Simulation summary

NbSeI3 [C2/c, No. 15] by r²SCAN+rVV10 shifted to the HSE06 gap → calculated absorption onset relative to the band gap 0.13 eV, photon energy hν at the 10 per micron onset of direct absorption 2.15 eV, α_direct at λ = 589 nm 6.3 per μm, η_max of an ideal 0.5 μm thick solar cell (direct transitions only) 27.1 %
TaCu2NaSe4 [P-42m, No. 111] by r²SCAN+rVV10 shifted to the HSE06 gap → calculated absorption onset relative to the band gap 0.47 eV, photon energy hν at the 10 per micron onset of direct absorption 3.36 eV, α_direct at λ = 589 nm 0.00 per μm, η_max of an ideal 0.5 μm thick solar cell (direct transitions only) 4.6 %
CsTiPo2 [C2/c] by r²SCAN+rVV10 shifted to the HSE06 gap → calculated absorption onset relative to the band gap 0.14 eV, photon energy hν at the 10 per micron onset of direct absorption 2.50 eV, η_max of an ideal 0.5 μm thick solar cell (direct transitions only) 22.5 %
Rb3Cu3P2 [R-3m] by r²SCAN+rVV10 shifted to the HSE06 gap → calculated absorption onset relative to the band gap 0.26 eV, photon energy hν at the 10 per micron onset of direct absorption 2.55 eV, α_direct at λ = 589 nm 0.00 per μm, η_max of an ideal 0.5 μm thick solar cell (direct transitions only) 16.2 %
SnScAgS3 [Cmcm, No. 63] by r²SCAN shifted to the HSE06 gap → calculated absorption onset relative to the band gap 0.45 eV, photon energy hν at the 10 per micron onset of direct absorption 2.19 eV, α_direct at λ = 589 nm 4.1 per μm, η_max of an ideal 0.5 μm thick solar cell (direct transitions only) 15.7 %
Cu3I2Cl [Imm2, No. 44] by r²SCAN+rVV10 shifted to the HSE06 gap → calculated absorption onset relative to the band gap 0.08 eV, photon energy hν at the 10 per micron onset of direct absorption 4.01 eV, α_direct at λ = 589 nm 0.00 per μm, η_max of an ideal 0.5 μm thick solar cell (direct transitions only) 11.3 %
CoLiCs2O4 [Fddd, No. 70] by r²SCAN+U shifted to the HSE06 gap → calculated absorption onset relative to the band gap 0.00 eV, α_direct at λ = 589 nm 0.00 per μm, η_max of an ideal 0.5 μm thick solar cell (direct transitions only) 13.1 %
MnSrBaSe3 [Pnma, No. 62] by r²SCAN+rVV10 shifted to the HSE06 gap → calculated absorption onset relative to the band gap 0.38 eV, photon energy hν at the 10 per micron onset of direct absorption 3.47 eV, α_direct at λ = 589 nm 0.00 per μm, η_max of an ideal 0.5 μm thick solar cell (direct transitions only) 4.0 %
FrTlTe2 [I4/mcm] by r²SCAN+rVV10 shifted to the HSE06 gap → calculated absorption onset relative to the band gap 0.97 eV, photon energy hν at the 10 per micron onset of direct absorption 2.06 eV, α_direct at λ = 589 nm 14 per μm, η_max of an ideal 0.5 μm thick solar cell (direct transitions only) 10.1 %
In2Ag2GeS6 [Cc, No. 9] by r²SCAN shifted to the HSE06 gap → calculated absorption onset relative to the band gap 0.24 eV, photon energy hν at the 10 per micron onset of direct absorption 3.50 eV, α_direct at λ = 589 nm 0.043 per μm, η_max of an ideal 0.5 μm thick solar cell (direct transitions only) 14.7 %
Sc2Te3 [P21/m] by r²SCAN+rVV10 shifted to the HSE06 gap → calculated absorption onset relative to the band gap 0.49 eV, photon energy hν at the 10 per micron onset of direct absorption 1.73 eV, α_direct at λ = 589 nm 19 per μm, η_max of an ideal 0.5 μm thick solar cell (direct transitions only) 20.8 %
C13H11Cl2CuN3OS [P-1, No. 2] by r²SCAN+rVV10 shifted to the HSE06 gap → calculated absorption onset relative to the band gap 0.18 eV, photon energy hν at the 10 per micron onset of direct absorption 4.30 eV, α_direct at λ = 589 nm 0.00 per μm, η_max of an ideal 0.5 μm thick solar cell (direct transitions only) 13.1 %
VNbSr2O6 [C2/m, No. 12] by r²SCAN+U shifted to the HSE06 gap → calculated absorption onset relative to the band gap 0.64 eV, photon energy hν at the 10 per micron onset of direct absorption 2.69 eV, α_direct at λ = 589 nm 0.00 per μm, η_max of an ideal 0.5 μm thick solar cell (direct transitions only) 7.5 %
Ru2HgKO8 [P-1, No. 2] by r²SCAN shifted to the HSE06 gap → calculated absorption onset relative to the band gap 0.25 eV, photon energy hν at the 10 per micron onset of direct absorption 0.78 eV, α_direct at λ = 589 nm 14 per μm, η_max of an ideal 0.5 μm thick solar cell (direct transitions only) 7.6 %
Sr3Os2O10 [C2/m] by r²SCAN shifted to the HSE06 gap → calculated absorption onset relative to the band gap 0.21 eV, photon energy hν at the 10 per micron onset of direct absorption 2.02 eV, η_max of an ideal 0.5 μm thick solar cell (direct transitions only) 19.9 %
Mn3Nb6O11 [P-3m1] by r²SCAN+U shifted to the HSE06 gap → calculated absorption onset relative to the band gap 0.39 eV, photon energy hν at the 10 per micron onset of direct absorption 2.66 eV, α_direct at λ = 589 nm 3.3 per μm, η_max of an ideal 0.5 μm thick solar cell (direct transitions only) 19.8 %
C6H10Br2Cl2CuN8 [P2_1/c, No. 14] by r²SCAN+rVV10 shifted to the HSE06 gap → calculated absorption onset relative to the band gap 0.36 eV, photon energy hν at the 10 per micron onset of direct absorption 2.84 eV, α_direct at λ = 589 nm 0.00 per μm, η_max of an ideal 0.5 μm thick solar cell (direct transitions only) 5.4 %
V2Mo2O11 [R-3m] by r²SCAN+rVV10 shifted to the HSE06 gap → calculated absorption onset relative to the band gap 0.20 eV, photon energy hν at the 10 per micron onset of direct absorption 2.10 eV, α_direct at λ = 589 nm 11 per μm, η_max of an ideal 0.5 μm thick solar cell (direct transitions only) 21.0 %
AlCuAc2O6 [P4/mmm, No. 123] by r²SCAN shifted to the HSE06 gap → calculated absorption onset relative to the band gap 0.33 eV, photon energy hν at the 10 per micron onset of direct absorption 2.32 eV, α_direct at λ = 589 nm 0.00 per μm, η_max of an ideal 0.5 μm thick solar cell (direct transitions only) 14.2 %
RbSbH2Br8 [P-1, No. 2] by r²SCAN+rVV10 shifted to the HSE06 gap → calculated absorption onset relative to the band gap 0.14 eV, photon energy hν at the 10 per micron onset of direct absorption 2.39 eV, α_direct at λ = 589 nm 0.00 per μm, η_max of an ideal 0.5 μm thick solar cell (direct transitions only) 17.1 %
Cd3YP3 [P6_3/mmc, No. 194] by r²SCAN shifted to the HSE06 gap → calculated absorption onset relative to the band gap 0.53 eV, photon energy hν at the 10 per micron onset of direct absorption 2.42 eV, α_direct at λ = 589 nm 4.2 per μm, η_max of an ideal 0.5 μm thick solar cell (direct transitions only) 19.3 %
Cu2Ge3Te4 [C2/m, No. 12] by r²SCAN+rVV10 shifted to the HSE06 gap → calculated absorption onset relative to the band gap 0.30 eV, photon energy hν at the 10 per micron onset of direct absorption 1.10 eV, α_direct at λ = 589 nm 100 per μm, η_max of an ideal 0.5 μm thick solar cell (direct transitions only) 18.1 %
CH3NH3SnBr3 [Pm, No. 6] by r²SCAN+rVV10 shifted to the HSE06 gap → calculated absorption onset relative to the band gap 0.08 eV, photon energy hν at the 10 per micron onset of direct absorption 2.22 eV, α_direct at λ = 589 nm 8.6 per μm, η_max of an ideal 0.5 μm thick solar cell (direct transitions only) 30.8 %
CdPrAsO [P4/nmm, No. 129] by r²SCAN shifted to the HSE06 gap (remark: 4f levels left out) → calculated absorption onset relative to the band gap 0.05 eV, photon energy hν at the 10 per micron onset of direct absorption 2.51 eV, α_direct at λ = 589 nm 3.0 per μm, η_max of an ideal 0.5 μm thick solar cell (direct transitions only) 26.2 %